Computed values

- Ti5Pt6Cu (Immm): r²SCAN ρλ figure of merit along the worst transport axis 29.4 ×10⁻¹⁶ Ω m²
- Ba3Al2Sn4 (C2/m): r²SCAN ρλ figure of merit along the worst transport axis 357 ×10⁻¹⁶ Ω m²
- hexagonal Ti6MnTe2 (P-62m): r²SCAN ρλ figure of merit along the worst transport axis 44.8 ×10⁻¹⁶ Ω m², degree of spin polarization of the current 21 %
- trigonal Mg3Au (P-3c1): r²SCAN ρλ figure of merit along the worst transport axis 20.7 ×10⁻¹⁶ Ω m²